{"compound": "HfNbGaC", "space_group": "P-3m1, no. 164", "method": "PBEsol+DMFT", "coefficient of the T-linear term in the electronic heat capacity [mJ/(mol K²)]": 2.700}
{"compound": "YHfIn", "space_group": "P4/nmm, no. 129", "method": "DFT-r2SCAN", "hull distance [meV per atom]": 72, "energy of cohesion [eV/atom]": 4.64, "N(EF) [per eV per atom]": 0.61, "bare electronic specific heat coefficient γ [mJ/(mol K²)]": 4.29, "density ρ [g cm⁻³]": 8.05, "spin-orbit-corrected formation energy per atom [eV/atom]": -0.345}
{"compound": "AgBiAuSe3", "space_group": "P21/m", "method": "r²SCAN+rVV10", "hull distance [meV per atom]": 85, "energy of cohesion [eV/atom]": 3.10, "N(EF) [per eV per atom]": 0.48, "bare electronic specific heat coefficient γ [mJ/(mol K²)]": 6.84, "density ρ [g cm⁻³]": 8.53, "spin-orbit-corrected formation energy per atom [eV/atom]": -0.128}
{"compound": "V3Ta2WC6", "space_group": "P4mm, no. 99", "method": "PBEsol+DMFT", "coefficient of the T-linear term in the electronic heat capacity [mJ/(mol K²)]": 15.04}
{"compound": "Y3Zn11", "space_group": "Immm, no. 71", "method": "DFT-r2SCAN", "constant-volume heat capacity (Cv, 50 K) [J/(mol K)]": 127, "constant-volume heat capacity (Cv, 100 K) [J/(mol K)]": 253, "constant-volume heat capacity (Cv, 200 K) [J/(mol K)]": 321, "constant-volume heat capacity (Cv, 298 K) [J/(mol K)]": 336, "constant-volume heat capacity (Cv, 600 K) [J/(mol K)]": 346, "constant-volume heat capacity (Cv, 1000 K) [J/(mol K)]": 349}
{"compound": "Mn2MoN", "space_group": "R3m, no. 160", "method": "PBEsol+DMFT", "coefficient of the T-linear term in the electronic heat capacity [mJ/(mol K²)]": 24.244}
{"compound": "Tl2BiW3O12", "space_group": "R-3m, no. 166", "method": "DFT-r2SCAN", "hull distance [meV per atom]": 92, "energy of cohesion [eV/atom]": 5.45, "N(EF) [per eV per atom]": 0.16, "bare electronic specific heat coefficient γ [mJ/(mol K²)]": 6.7, "density ρ [g cm⁻³]": 7.79, "spin-orbit-corrected formation energy per atom [eV/atom]": -1.807}
{"compound": "ZrNbGe", "space_group": "Pnma, no. 62", "method": "DFT-r2SCAN", "hull distance [meV per atom]": 14, "energy of cohesion [eV/atom]": 6.10, "N(EF) [per eV per atom]": 0.51, "bare electronic specific heat coefficient γ [mJ/(mol K²)]": 3.63, "density ρ [g cm⁻³]": 7.64}
{"compound": "Ta5NbC4", "space_group": "C2/m, no. 12", "method": "DFT-r2SCAN", "hull distance [meV per atom]": 85, "energy of cohesion [eV/atom]": 8.29, "N(EF) [per eV per atom]": 0.23, "bare electronic specific heat coefficient γ [mJ/(mol K²)]": 5.5, "density ρ [g cm⁻³]": 13.49, "spin-orbit-corrected formation energy per atom [eV/atom]": -0.626}
{"compound": "Cr5Ir", "space_group": "P4/mmm, no. 123", "system": "(100) in-plane biaxial strain of -1%", "method": "PBEsol+DMFT", "coefficient of the T-linear term in the electronic heat capacity [mJ/(mol K²)]": 27.942}
{"compound": "amorphous Hf0.5Si0.4Nb0.1O2.05", "method": "r²SCAN+rVV10", "remark": "a learned potential made the glass", "phonon contribution to the entropy at 300 K [k_B per atom]": 2.14, "ZPE [meV per atom]": 82.5}
{"compound": "LaAg2F6", "space_group": "C2/m, no. 12", "method": "DFT-r2SCAN", "hull distance [meV per atom]": 107, "energy of cohesion [eV/atom]": 4.26, "N(EF) [per eV per atom]": 0.39, "bare electronic specific heat coefficient γ [mJ/(mol K²)]": 8.37, "density ρ [g cm⁻³]": 4.98}
{"compound": "amorphous Fe-B (25 at.% B, balance Fe)", "method": "DFT-r2SCAN", "remark": "a learned potential made the glass", "phonon contribution to the entropy at 300 K [k_B per atom]": 2.81, "ZPE [meV per atom]": 52.8}
{"compound": "Ru2HfSi", "space_group": "Cmcm, no. 63", "method": "DFT-r2SCAN", "hull distance [meV per atom]": 83, "energy of cohesion [eV/atom]": 6.67, "N(EF) [per eV per atom]": 0.57, "bare electronic specific heat coefficient γ [mJ/(mol K²)]": 5.40, "density ρ [g cm⁻³]": 11.39, "spin-orbit-corrected formation energy per atom [eV/atom]": -0.763}
{"compound": "YGa2Al", "space_group": "P4/mmm, no. 123", "method": "DFT-r2SCAN", "hull distance [meV per atom]": 84, "energy of cohesion [eV/atom]": 3.84, "N(EF) [per eV per atom]": 0.40, "bare electronic specific heat coefficient γ [mJ/(mol K²)]": 3.76, "density ρ [g cm⁻³]": 5.56}
{"compound": "RbDy2CuSe4", "space_group": "Cmcm", "method": "r²SCAN+rVV10", "constant-volume heat capacity (Cv, 50 K) [J/(mol K)]": 86.4, "constant-volume heat capacity (Cv, 100 K) [J/(mol K)]": 152.0, "constant-volume heat capacity (Cv, 200 K) [J/(mol K)]": 185.6, "constant-volume heat capacity (Cv, 298 K) [J/(mol K)]": 192.8, "constant-volume heat capacity (Cv, 600 K) [J/(mol K)]": 197.6, "constant-volume heat capacity (Cv, 1000 K) [J/(mol K)]": 199.2}